## BiSiSe3 (space group R-3), holes
HSE06 with spin–orbit coupling results
Seebeck coefficient at 300 K (doping 1e+18 per cm³): 397 μV/K
Seebeck coefficient at 300 K (doping 1e+19 per cm³): 210 μV/K
Seebeck coefficient at 300 K (doping 1e+20 per cm³): 78 μV/K
Seebeck coefficient at 300 K (doping 1e+21 per cm³): 27 μV/K

## Ag3Pb2PaSe6 (space group C2/m)
r²SCAN+rVV10 results
mean Bader charge (Ag): 0.39 e
mean Bader charge (Pb): 0.96 e
mean Bader charge (Pa): 2.14 e
mean Bader charge (Se): -0.87 e

## HfMn<sub>3</sub> (space group P3m1)
r²SCAN results
shear modulus: 83 GPa
Young's modulus: 187 GPa

## BaCrSbO6 (space group P312)
r²SCAN with spin–orbit coupling results
orbital moments (spins along [0.05 0 1], Cr): -0.005 μB
orbital moments (spins along [1 0 −0.04], Cr): -0.022 μB

## Th<sub>2</sub>BeSiC (space group P2<sub>1</sub>/m)
r²SCAN results
mean interband ε2 from 800 to 2500 nm: 31

## Ti<sub>2</sub>RhIr (space group Fm-3m)
r²SCAN results
wavelength (dip in reflectance): 660 nm
reflectance (dip in reflectance): 39 %

## Sm<sub>2</sub>(CN<sub>2</sub>)<sub>3</sub> (space group C2/m)
r²SCAN results
elastic constant (C44): 22.4 GPa
elastic constant (C55): 28.3 GPa
elastic constant (C66): 37.3 GPa
elastic constant (C15): 13.0 GPa
elastic constant (C25): 5.4 GPa
elastic constant (C35): 8.5 GPa

## TlAlI<sub>4</sub> (space group P2<sub>1</sub>/c)
r²SCAN shifted to the HSE06 gap with spin–orbit coupling results
onset of direct absorption at 1 per μm: 3.72 eV
calculated onset above band gap: 0.12 eV
onset of direct absorption at 10 per μm: 4.00 eV
direct absorption at 589 nm: 0.00 per μm
efficiency of an ideal solar cell 0.5 μm thick by direct absorption: 0.5 %